Calculated properties

* NiMn3(PO4)4 [Pm]: HSE calculated gap of one spin 4.14 eV
* Zn₃Li₄RbF₁₂ [Im-3]: HSE calculated gap of one spin 7.79 eV
* Ba2Pt3SbO12 [R-3m]: HSE calculated gap of one spin 3.28 eV
* NiClF2 [R-3m]: HSE calculated gap of one spin 4.98 eV
* Ag₂LiF₄ [Fddd]: HSE calculated gap of one spin 4.23 eV
* AlMnZnS₄ [Imma]: HSE calculated gap of one spin 2.39 eV
* Fr2Cu3FeF12 [C2/m]: HSE calculated gap of one spin 4.02 eV
* NpU₃Tl₃S₈ [R-3m]: HSE calculated gap of one spin 2.96 eV
* Nb₂SnF₁₁ [Ibam]: HSE calculated gap of one spin 4.20 eV
* TcRb₆F₁₂ [P-1]: HSE calculated gap of one spin 2.18 eV
* PdAg₂TlBr₈ [P2/m]: HSE calculated gap of one spin 0.59 eV
* Pu₂KO₇ [Cmmm]: HSE calculated gap of one spin 3.21 eV
* Ag₂PO₄ [I4/mmm]: HSE calculated gap of one spin 2.83 eV
* K2IrBr6 [Fm-3m]: HSE calculated gap of one spin 2.77 eV
* TaCe₃O₆Br₃ [P6₃/m]: HSE calculated gap of one spin 4.40 eV
* V6O13 [Cm]: HSE calculated gap of one spin 3.67 eV
* Mn2MoO6 [P42/mnm]: HSE calculated gap of one spin 3.28 eV
* Sr6Ge2NS [P21/c]: HSE calculated gap of one spin 1.47 eV
* CeAg₂Rb₃Br₉ [C2/m]: HSE calculated gap of one spin 3.82 eV
* FeZnAg₂O₄ [P2/m]: HSE calculated gap of one spin 2.07 eV
* Ag5Cu3F12 [P-62m]: HSE calculated gap of one spin 3.40 eV
* Pu₃KCs₄Cl₁₂ [Im-3m]: HSE calculated gap of one spin 6.41 eV
* Co₃La₄O₁₀ [P2₁/c]: HSE calculated gap of one spin 2.75 eV
* Li3Mn2Br8 [C2/m]: HSE calculated gap of one spin 5.27 eV